Calculated properties

rhombohedral zinc germanium nitride [#166] by PET-MAD-S 1.6 (machine-learned potential) → lowest optical phonon at the zone centre (negative if imaginary) 98.80 cm⁻¹, mean lattice thermal conductivity at 300 K 5.793 W/(m K), lattice thermal conductivity across the c axis at 300 K 6.539 W/(m K), lattice thermal conductivity along the c axis at 300 K 4.302 W/(m K), mean lattice thermal conductivity at 300 K with a single isotope of each element 5.867 W/(m K)
hcp lutetium by PBE → lowest optical phonon at the zone centre (negative if imaginary) 68.97 cm⁻¹
rhombohedral CaGeN2 [#166] by PBEsol → lowest optical phonon at the zone centre (negative if imaginary) 125.7 cm⁻¹, mean electronic relative permittivity 5.331, long-wavelength refractive index (mean over directions) 2.309
hexagonal HfNbC2 [#187] by PET-OMAD-S (machine-learned potential) → lowest optical phonon at the zone centre (negative if imaginary) 122.8 cm⁻¹
trigonal AuAg2Sb [#156] by PBEsol → lowest optical phonon at the zone centre (negative if imaginary) 23.75 cm⁻¹
Sr2ZrMnO6 [P4/mmm] by SevenNet-0 (machine-learned potential) (remark: not the ground state) → lowest optical phonon at the zone centre (negative if imaginary) -96.12 cm⁻¹
zinc aluminate spinel [#227], +1.6% uniaxial strain along [001] by PBEsol → lowest optical phonon at the zone centre (negative if imaginary) 185.0 cm⁻¹, mean lattice thermal conductivity at 300 K 26.70 W/(m K), lattice thermal conductivity across the c axis at 300 K 26.93 W/(m K), lattice thermal conductivity along the c axis at 300 K 26.22 W/(m K), mean lattice thermal conductivity at 300 K with a single isotope of each element 27.40 W/(m K); vs measured: unstrained ZnAl2O4 (Fd-3m): thermal conductivity 27.3 W/(m K) (ceramic, 97.0% dense, xenon flash)
trigonal CdBeSSe [#156] by MACE-MPA-0+D3(BJ) (machine-learned potential) → lowest optical phonon at the zone centre (negative if imaginary) 64.96 cm⁻¹
γ-TiAl [P4/mmm], +1.5% biaxial strain in the (001) plane by PBEsol → lowest optical phonon at the zone centre (negative if imaginary) 272.6 cm⁻¹, resistivity from phonons at 300 K (in the basal plane) 17.22 μΩ cm, resistivity from phonons at 300 K (along c) 28.94 μΩ cm, electron-phonon coupling constant λ 0.431, electrons' mean free path at 300 K 5.088 nm; vs measured: unstrained TiAl (phase not stated): resistivity 48.5 μΩ cm (fused sample)
wurtzite ZnS [P63mc], +1% uniaxial strain along [0001] by PET-OMat-S (machine-learned potential) → lowest optical phonon at the zone centre (negative if imaginary) 75.79 cm⁻¹
tetragonal tantalum arsenide [#109], +1.6% biaxial strain in the (001) plane by PBEsol → lowest optical phonon at the zone centre (negative if imaginary) 122.2 cm⁻¹
c-boron phosphide, -3% biaxial strain in the (001) plane by PBEsol → lowest optical phonon at the zone centre (negative if imaginary) 847.6 cm⁻¹, mean electronic relative permittivity 9.339, long-wavelength refractive index (mean over directions) 3.056, birefringence (extraordinary less ordinary index) 0.112; vs measured: unstrained BP (F-43m): electronic permittivity 7.8 (300 K), refractive index 3.1 (at 589 nm)
rhombohedral calcium cyanamide [#166] by PBEsol → lowest optical phonon at the zone centre (negative if imaginary) 249.2 cm⁻¹, mean lattice thermal conductivity at 300 K 15.07 W/(m K), lattice thermal conductivity across the c axis at 300 K 15.19 W/(m K), lattice thermal conductivity along the c axis at 300 K 14.83 W/(m K), mean lattice thermal conductivity at 300 K with a single isotope of each element 15.26 W/(m K)
rhombohedral potassium lanthanum sulfide [#166], +3% biaxial strain in the (0001) plane by PBEsol → lowest optical phonon at the zone centre (negative if imaginary) 91.87 cm⁻¹, mean lattice thermal conductivity at 300 K 2.738 W/(m K), lattice thermal conductivity across the c axis at 300 K 3.371 W/(m K), lattice thermal conductivity along the c axis at 300 K 1.473 W/(m K), mean lattice thermal conductivity at 300 K with a single isotope of each element 2.748 W/(m K)
hcp rhenium, +1.2% biaxial strain in the (0001) plane by r²SCAN → lowest optical phonon at the zone centre (negative if imaginary) 36.21 cm⁻¹, resistivity from phonons at 300 K (in the basal plane) 22.95 μΩ cm, resistivity from phonons at 300 K (along c) 16.39 μΩ cm, electron-phonon coupling constant λ 1.022, electrons' mean free path at 300 K 3.651 nm; vs measured: unstrained Re (P63/mmc): electron–phonon coupling constant 0.46 (by McMillan's formula); unstrained Re (hcp, P63/mmc): resistivity 21.02 μΩ cm (single crystal, in the basal plane, 300 K), resistivity 17.63 μΩ cm (single crystal, along c, 300 K)
rhombohedral diyttrium carbide [#166], +3% uniaxial strain along [0001] by r²SCAN → lowest optical phonon at the zone centre (negative if imaginary) 128.4 cm⁻¹
tetragonal Ge3C [#115] by revPBE → lowest optical phonon at the zone centre (negative if imaginary) 101.6 cm⁻¹
wurtzite indium arsenide [#186], +1% biaxial strain in the (0001) plane, other dimensions held by SevenNet-0 (machine-learned potential) → lowest optical phonon at the zone centre (negative if imaginary) 44.43 cm⁻¹
trigonal NbTaN2 [#164] by PBEsol → lowest optical phonon at the zone centre (negative if imaginary) 180.0 cm⁻¹, resistivity from phonons at 300 K (in the basal plane) 15.69 μΩ cm, resistivity from phonons at 300 K (along c) 20.12 μΩ cm, electron-phonon coupling constant λ 0.315, electrons' mean free path at 300 K 10.80 nm
tetragonal TiMo3 [#123] by PET-OMat-S (machine-learned potential) → lowest optical phonon at the zone centre (negative if imaginary) 173.6 cm⁻¹
InAlS3 [P63/mmc] by PET-OMAD-S (machine-learned potential) → lowest optical phonon at the zone centre (negative if imaginary) -36.59 cm⁻¹
cubic AuIn2 [#225], +1% biaxial strain in the (111) plane by RPBE → lowest optical phonon at the zone centre (negative if imaginary) 95.52 cm⁻¹
willemite-II Si3N4 [I-43d], at 12 GPa by GFN1-xTB (tight binding) → lowest optical phonon at the zone centre (negative if imaginary) 228.5 cm⁻¹
tetragonal IrAgCu2 [#119] by MACE-MPA-0 (machine-learned potential) → lowest optical phonon at the zone centre (negative if imaginary) 114.7 cm⁻¹